DFT results

[hybrid DFT (HSE06)] HgZnO2 (space group R-3m), -0.8% biaxial strain in the (10-10) plane (remark: doubtful: a label or description may not fit the structure that was computed): strain perpendicular to the (10-10) plane = 0.754 %